Formula; Method; Remark; Result
Ti(0001)/TaAs2(10-1); r2SCAN+rVV10; -; "work of separation 3.86 J/m²; shortest nearest-neighbour distance across the interface 2.46 angstrom; contact potential across the interface -0.352 eV"
DyH2(111)/Si3Ge(112) [diamond structure (110)]; r2SCAN+rVV10; this method failed a lab check: work of separation; work of separation 2.22 J/m²
VN(100)/SrNbO3(010); r2SCAN+rVV10; -; "work of separation 2.56 J/m²; shortest nearest-neighbour distance across the interface 2.13 angstrom; contact potential across the interface 1.87 eV"
W5Si3(101)/HoTl(111); r2SCAN+rVV10; -; "work of separation 3.25 J/m²; shortest nearest-neighbour distance across the interface 2.67 angstrom; contact potential across the interface 1.77 eV"
Hf5Si3(0001)/Cu(100), fit 4; r2SCAN+rVV10; -; "work of separation 3.85 J/m²; shortest nearest-neighbour distance across the interface 2.27 angstrom; contact potential across the interface -1.46 eV"
ZnGa2Se4(100)/CuInSe2(103); r2SCAN+rVV10; -; "work of separation 0.470 J/m²; shortest nearest-neighbour distance across the interface 2.39 angstrom; interface dipole (ID) 0.00724 eV"
NbIr3(111)/ZrRh3(111); r2SCAN+rVV10; -; "work of separation 5.90 J/m²; shortest nearest-neighbour distance across the interface 2.68 angstrom; contact potential across the interface 0.805 eV"
K2HgO2(001)/GaAs(110); r2SCAN+rVV10; -; "work of separation 0.185 J/m²; shortest nearest-neighbour distance across the interface 3.35 angstrom; interface dipole (ID) -0.803 eV"
cubic CdSe(110)/Ba2ZrO4(001); r2SCAN+rVV10; -; "work of separation 0.576 J/m²; shortest nearest-neighbour distance across the interface 2.18 angstrom; interface dipole (ID) 2.06 eV"
R-3c TeO3(11-20) on R-3m RbSmS2(10-14); r2SCAN+rVV10; -; "work of separation 1.55 J/m²; shortest nearest-neighbour distance across the interface 1.70 angstrom; interface dipole (ID) 2.24 eV"
Ge2Sb2Te5(0001)/Sr3GaN3(0001); r2SCAN+rVV10; -; "work of separation 0.56 J/m²; shortest nearest-neighbour distance across the interface 2.97 angstrom; interface dipole (ID) 1.04 eV"
Pm-3m CsCl(110) on Fd-3m MgAl2O4(110); r2SCAN+rVV10; -; "work of separation 0.566 J/m²; shortest nearest-neighbour distance across the interface 2.39 angstrom; interface dipole (ID) -1.56 eV"